With r²SCAN+rVV10, we obtain for Br₆InRb (No. 1) an abs(C_Q) for In of 45.9 MHz and a position of the highest-frequency peak in the indium NQR spectrum of 7.59 MHz.
Calculations on Pt₃RhZn (No. 63) with r2SCAN yield a reflectivity at 450 nm of 66 %, a reflectivity at 550 nm of 69 %, a reflectivity at 633 nm of 70 % and a reflectivity at 650 nm of 70 %.